Calculations on La4AuIn [P2_1/m] with r2SCAN yield an energy above the convex hull of 37 meV/atom, a cohesive energy of 4.12 eV atom⁻¹, an electronic DOS g(E_F) of 1.01 per eV per atom, a bare Sommerfeld coefficient of 14.22 mJ/(mol K²), a mass density of 7.58 g/cm3 and a formation energy with SOC of -0.538 eV atom⁻¹.
Calculations on Y6Pd2C [P2_1/c] with r2SCAN yield an energy above the convex hull of 7 meV/atom, a cohesive energy of 5.05 eV atom⁻¹, an electronic DOS g(E_F) of 0.97 per eV per atom, a bare Sommerfeld coefficient of 20.70 mJ/(mol K²) and a mass density of 5.61 g/cm3.
Calculations on EuGa2 [P6/mmm] with r2SCAN yield an energy above the convex hull of 0.0 meV/atom, a cohesive energy of 3.26 eV atom⁻¹, an electronic DOS g(E_F) of 0.95 per eV per atom, a bare Sommerfeld coefficient of 6.69 mJ/(mol K²) and a mass density of 6.79 g/cm3.
Calculations on ErPtGe [Pnma] with r2SCAN (remark: 4f levels left out) yield an energy above the convex hull of 0.0 meV/atom, an electronic DOS g(E_F) of 0.37 per eV per atom, a bare Sommerfeld coefficient of 2.64 mJ/(mol K²), a mass density of 12.76 g/cm3 and a formation energy with SOC of -1.225 eV atom⁻¹.
With r2SCAN, we obtain for Sr2AlSn2 [Ibam] an energy above the convex hull of 84 meV/atom, a cohesive energy of 3.29 eV atom⁻¹, an electronic DOS g(E_F) of 0.61 per eV per atom, a bare Sommerfeld coefficient of 7.25 mJ/(mol K²), a mass density of 4.38 g/cm3 and a formation energy with SOC of -0.557 eV atom⁻¹.
With r2SCAN, we obtain for Cr2Mn [I4/mmm] an energy above the convex hull of 30 meV/atom, a cohesive energy of 3.37 eV atom⁻¹, an electronic DOS g(E_F) of 0.45 per eV per atom, a bare Sommerfeld coefficient of 3.15 mJ/(mol K²) and a mass density of 6.35 g/cm3.
With r2SCAN, we obtain for Ca3Ge3Si [C2/m] an energy above the convex hull of 86 meV/atom, a cohesive energy of 3.78 eV atom⁻¹, an electronic DOS g(E_F) of 0.39 per eV per atom, a bare Sommerfeld coefficient of 6.37 mJ/(mol K²) and a mass density of 3.78 g/cm3.
Calculations on Hf2N [I4_1/amd] with r2SCAN yield an energy above the convex hull of 40 meV/atom, a cohesive energy of 7.16 eV atom⁻¹, an electronic DOS g(E_F) of 0.43 per eV per atom, a bare Sommerfeld coefficient of 3.06 mJ/(mol K²), a mass density of 13.21 g/cm3 and a formation energy with SOC of -1.321 eV atom⁻¹.
With r2SCAN, we obtain for BaAg2ZnIn [Imm2] an energy above the convex hull of 54 meV/atom, a cohesive energy of 2.61 eV atom⁻¹, an electronic DOS g(E_F) of 0.46 per eV per atom, a bare Sommerfeld coefficient of 5.40 mJ/(mol K²) and a mass density of 7.10 g/cm3.
Calculations on MnRh3S4 [P-43m] with r2SCAN yield an energy above the convex hull of 284 meV/atom, a cohesive energy of 4.35 eV atom⁻¹, an electronic DOS g(E_F) of 0.73 per eV per atom, a bare Sommerfeld coefficient of 13.76 mJ/(mol K²) and a mass density of 5.23 g/cm3.
Calculations on Rb3NaMn2Br9 [P-3m1] with r2SCAN+U+rVV10 yield an energy above the convex hull of 31 meV/atom, an electronic DOS g(E_F) of 0.13 per eV per atom, a bare Sommerfeld coefficient of 4.7 mJ/(mol K²) and a mass density of 4.02 g/cm3.
With r2SCAN+rVV10, we obtain for YbSiTe3 [R-3] an energy above the convex hull of 55 meV/atom, a cohesive energy of 3.68 eV atom⁻¹, an electronic DOS g(E_F) of 0.68 per eV per atom, a bare Sommerfeld coefficient of 8.05 mJ/(mol K²), a mass density of 6.05 g/cm3 and a formation energy with SOC of -0.777 eV atom⁻¹.
Calculations on ordered Sr0.5Ca0.5RuSi2 [Pm] with r2SCAN yield an energy above the convex hull of 11 meV/atom, a cohesive energy of 5.05 eV atom⁻¹, an electronic DOS g(E_F) of 0.38 per eV per atom, a bare Sommerfeld coefficient of 3.56 mJ/(mol K²) and a mass density of 4.92 g/cm3.
Calculations on La2RhPdZn [P2_1/m] with r2SCAN yield an energy above the convex hull of 44 meV/atom, a cohesive energy of 4.49 eV atom⁻¹, an electronic DOS g(E_F) of 0.60 per eV per atom, a bare Sommerfeld coefficient of 7.10 mJ/(mol K²) and a mass density of 7.92 g/cm3.
Calculations on Sr2RhPd3Ga4 [P-4m2] with r2SCAN yield an energy above the convex hull of 17 meV/atom, a cohesive energy of 4.02 eV atom⁻¹, an electronic DOS g(E_F) of 0.40 per eV per atom, a bare Sommerfeld coefficient of 9.5 mJ/(mol K²) and a mass density of 7.43 g/cm3.
Calculations on PdHCl5 [Cm] with r2SCAN+rVV10 yield an energy above the convex hull of 60 meV/atom, a cohesive energy of 2.43 eV atom⁻¹, an electronic DOS g(E_F) of 0.31 per eV per atom, a bare Sommerfeld coefficient of 5.18 mJ/(mol K²) and a mass density of 3.25 g/cm3.